DFT results

compound	space group	theory	result
BaSiTeO₆	P312, no. 149	r2SCAN+rVV10	unit-cell volume 124.3 Å³; number of formula units Z 1
Mn₂Fe₄Al₅Sn	Imm2, no. 44	r2SCAN	unit-cell volume (24 atoms) 383.2 Å³
Hf₂ReZn	Fm3̄m, no. 225	PET-OMAD-S (machine-learned potential)	unit-cell volume (Z = 4) 276.0 Å³
Lu2SbTe	C2/m	GAM	unit-cell volume (8 atoms) 235.6 Å³
Ti₄Co₃IrAs₄	P4̄3m, no. 215	r2SCAN	unit-cell volume 181.4 Å³; number of formula units Z 1
lutetium aluminum garnet (Lu₃Al₅O₁₂)	-	PBE0	unit-cell volume (Z = 8) 1686 Å³
AlSc₂InN₄	P2/m, no. 10	PBEsol	unit-cell volume (8 atoms) 87.05 Å³
Be₂CuScTe₄	I4̄2m, no. 121	SevenNet-l3i5 (machine-learned potential)	unit-cell volume 432.5 Å³; number of formula units Z 2
Ca₂ZnSb₂	P2₁/c, no. 14	r2SCAN+rVV10	unit-cell volume 554.6 Å³; number of formula units Z 4
Yb₂H₂BrCl	P4mm, no. 99	r2SCAN	unit-cell volume (Z = 1) 107.2 Å³; volume per atom 17.87 Å³
NbMoCr2C2	P4mm	r2SCAN	unit-cell volume 67.23 Å³; number of formula units Z 1
Ba₂PuOsO₆	Fm3̄m, no. 225	r2SCAN	unit-cell volume (Z = 4) 603.2 Å³
NaAgO	I4/mmm	r2SCAN	unit-cell volume 407.0 Å³; number of formula units Z 8
La3Ac4Te8	I4/mmm	r2SCAN+rVV10	unit-cell volume (30 atoms) 1139 Å³
AuHg₃As₂Cl	R3̄m, no. 166	r2SCAN+rVV10	unit-cell volume (hexagonal axes, Z = 3) 539.7 Å³
HfTaFeCo	F-43m	r2SCAN	unit-cell volume 240.3 Å³; number of atoms in the cell 16
RaCd₂As₂	P3̄m1, no. 164	r2SCAN+rVV10	unit-cell volume (Z = 1) 141.7 Å³
Ti3Ge	Pm-3n	SevenNet-l3i5 (machine-learned potential)	unit-cell volume 127.9 Å³; number of atoms in the cell 8
BaSr2CdSi2O8	P-3	HSE06	unit-cell volume (Z = 1) 198.8 Å³; volume per atom 14.20 Å³
Y₃Sc₂Ga₃N₈	Cm, no. 8	LDA	unit-cell volume (32 atoms) 391.5 Å³
MgHgZn₂Te₂Se₂	C2, no. 5	r2SCAN	unit-cell volume 450.7 Å³; number of formula units Z 2; volume per atom 28.17 Å³
Ru₃Pt	P6̄m2, no. 187	r2SCAN	unit-cell volume 55.87 Å³; number of atoms in the cell 4
La₃SbTe₃	R3c, no. 161	r2SCAN+rVV10	unit-cell volume (hexagonal axes) 1354 Å³; number of formula units Z 6
LaPtGe₂Si	I4mm, no. 107	HSE06	unit-cell volume (10 atoms) 194.2 Å³